Calculated properties

With r2SCAN, we obtain for TiTaNbC3 [I4mm] a unit-cell volume (12 atoms) of 130.7 Å³.
Calculations on Cu2CoO3 [Pmmn, orthorhombic] with PBE (remark: not the ground state) yield a unit-cell volume (12 atoms) of 133.5 Å³ and a volume per atom of 11.13 Å³.